Computed values

1. Li2CaTa2O7 (I4/mmm): MACE-MPA-0 (machine-learned potential) volume of the conventional unit cell (24 atoms) 292.2 Å³, volume per atom 12.18 Å³
2. tetragonal Zn2AuRh (#123): DFT (r2SCAN) volume of the conventional unit cell (Z = 1) 57.24 Å³
3. cubic InOsMoLi (#216): hybrid DFT (HSE06) volume of the conventional unit cell (Z = 4) 240.3 Å³, volume per atom 15.02 Å³
4. Mg2ZnO3 (P-3m1): DFT (LDA) volume of the conventional unit cell 54.76 Å³, number of atoms in the cell 6
5. cubic GaCdPt (#216): DFT (PBEsol) volume of the conventional unit cell (12 atoms) 232.5 Å³
6. trigonal TaZr5SiC3 (#156): DFT (r2SCAN) volume of the conventional unit cell (10 atoms) 165.7 Å³
7. Hf2Zr2TaNbN6 (Amm2): MACE-MPA-0 (machine-learned potential) volume of the conventional unit cell 280.4 Å³, number of formula units Z 2, volume per atom 11.69 Å³
8. orthorhombic Zn3Cd2O5 (#44): DFT (PBE) volume of the conventional unit cell 279.8 Å³, number of formula units Z 2, volume per atom 13.99 Å³
9. tetragonal cadmium(II) iodide (CdI2) (#137): r2SCAN+rVV10 volume of the conventional unit cell (6 atoms) 243.7 Å³
10. tetragonal dinickel boride (Ni2B) (#140): HSE12s volume of the conventional unit cell 101.0 Å³, number of atoms in the cell 12
11. cubic GaAuLi2 (#216): DFT (LDA) volume of the conventional unit cell 222.7 Å³, number of atoms in the cell 16
12. rhombohedral WLuBa2O6 (#166): r2SCAN+U volume of the conventional unit cell (hexagonal axes, 30 atoms) 436.5 Å³
13. cubic WYF6 (#225): DFT (r2SCAN) volume of the conventional unit cell (32 atoms) 599.6 Å³
14. CsMnBr3 (Pm-3m): PET-OMat-S (machine-learned potential) volume of the conventional unit cell 161.4 Å³, number of formula units Z 1
15. NaI (Fm-3m): PBE+D3(BJ) volume of the conventional unit cell (Z = 4) 261.7 Å³
16. rhombohedral YPrO2 (#166): DFT (r2SCAN) (remark: doubtful: the cell isn't fully relaxed) volume of the conventional unit cell (hexagonal axes) 238.0 Å³, number of formula units Z 3
17. tetragonal RuCu8 (#139): DFT (PBEsol) volume of the conventional unit cell 209.2 Å³, number of formula units Z 2
18. WMo3C4 (Pmm2): DFT (r2SCAN) volume of the conventional unit cell 83.20 Å³, number of formula units Z 1
19. PtCuAl (Fmmm): MACE-MPA-0 (machine-learned potential) volume of the conventional unit cell 387.4 Å³, number of formula units Z 8, volume per atom 16.14 Å³
20. rhombohedral PbRb2P2S6 (#166): r2SCAN+rVV10 volume of the conventional unit cell (hexagonal axes) 923.7 Å³, number of formula units Z 3
21. MnTe2 (R-3m): DFT (LDA) volume of the conventional unit cell (hexagonal axes) 426.2 Å³, number of atoms in the cell 18
22. monoclinic zinc hexathiohypodiphosphate (Zn2P2S6) (#12): r2SCAN+rVV10 volume of the conventional unit cell (20 atoms) 395.8 Å³, volume per atom 19.79 Å³
23. monoclinic IrZr5Te3 (#12): DFT (r2SCAN) volume of the conventional unit cell (36 atoms) 860.0 Å³
24. rhombohedral CdPb3S4 (#166): PET-OMat-S (machine-learned potential) volume of the conventional unit cell (hexagonal axes) 609.5 Å³, number of atoms in the cell 24, volume per atom 25.40 Å³